Computed values

Compound, Symmetry, Case, Theory, Remark, Result
Hf2FeCu, P4/mmm, -, PBEsol+DMFT, -, largest persistent d-electron local moment in the paramagnet 0.364 Bohr magnetons; largest instantaneous d-electron local moment 1.705 Bohr magnetons; quasi-particle mass in units of the bare band mass 1.228
PdPt₃Te₈, "C2/m, monoclinic", -, r²SCAN+rVV10, -, shortest Pt–Te distance 2.69 Å; shortest Pd–Te distance 2.70 Å
(010) NiRhY₃ surface, "P2₁/m, monoclinic", t_film = 7.9 Å, DFT (LDA), doubtful: it includes the strain energy of another functional's geometry, surface energy 1.53 J/m2
LaNaO₈Se₂, "P1̄, triclinic", -, DFT (r2SCAN), -, average Bader charge of Na 0.92 e; average Bader charge of La 2.33 e; average Bader charge of Se 2.98 e; average Bader charge of O -1.15 e